According to r²SCAN+rVV10, Ca2ThBrF5 (R-3m, rhombohedral) has a unit cell volume (hexagonal axes, Z = 6) of 906.1 Å³.
At the MACE-MPA-0 (machine-learned potential) level, Li3Cl2Br (P-6m2, hexagonal) shows a unit cell volume of 113.7 Å³, a number of atoms in the cell of 6 and a volume per atom of 18.95 Å³.
At the optB86b-vdW level, TaSBr (R3m, rhombohedral) shows a conventional cell volume (hexagonal axes, Z = 12) of 793.4 Å³.
According to DFT-PBEsol, Sr3Pd2Au3 (Cmcm, orthorhombic) has a volume of the unit cell of 777.0 Å³ and a number of formula units Z of 4.